First-principles data

[r²SCAN] Hf4 P1 in Pm-3m: density of states within about 0.2 eV of the Fermi level = 0.821 states/eV per atom
[MS-B86bl] Zr3Au in P4/mmm, (110) surface, 9.0 Å film: density of states within about 0.2 eV of the Fermi level = 1.322 states/eV per atom
[LDA] C1 Si9 in R3m: density of states within about 0.2 eV of the Fermi level = 0.079 states/eV per atom
[rev-vdW-DF2] full-Heusler ZrRu2Sn, (001)-plane biaxial strain: +0.5%: density of states within about 0.2 eV of the Fermi level = 0.120 states/eV per atom, energy relative to the unstrained cell = 0.955 meV/atom, mean in-plane stress, positive in tension = 1.768 GPa
[OFR2] Pd1 Pt1 Sr2 in Fm-3m: density of states within about 0.2 eV of the Fermi level = 0.155 states/eV per atom
[r2SCAN+D3(BJ)-ATM] N1 W1 Zr2 in P63/mmc: density of states within about 0.2 eV of the Fermi level = 0.696 states/eV per atom
[optB88-vdW] NbTiGe2 in P2/m: density of states within about 0.2 eV of the Fermi level = 0.560 states/eV per atom, mean Fermi velocity = 4.227 10⁵ m/s
[mBEEF] CuInSe2 in R-3m, +3% biaxial strain in the (0001) plane, other dimensions held: density of states within about 0.2 eV of the Fermi level = 0.485 states/eV per atom, mean Fermi velocity = 4.001 10⁵ m/s
[GGA-PBEsol] Pt5 Yb1 in P6/mmm, under uniaxial strain of +1.6% in the [0001] direction (remark: doubtful: two programs disagree under PBEsol): density of states within about 0.2 eV of the Fermi level = 0.598 states/eV per atom, energy relative to the unstrained cell = 4.539 meV/atom
[LDA] Ca4 Fe1 N2 Ni1 Pt2 in I4/mmm, (001)-plane biaxial strain: +1.6%: density of states within about 0.2 eV of the Fermi level = 0.478 states/eV per atom, spin polarisation near the Fermi level = -32.03 %, largest spin moment on one atom = 1.578 μB
[LDA] TiNi2 in Cmcm (remark: doubtful: the average over energy may be far from the value at the Fermi level itself, and can even change the other way): density of states within about 0.2 eV of the Fermi level = 0.895 states/eV per atom
[r²SCAN] Ag1 Au1 Ni8 in P2/m: density of states within about 0.2 eV of the Fermi level = 1.068 states/eV per atom, spin polarisation near the Fermi level = -71.01 %, largest spin moment on one atom = 0.825 μB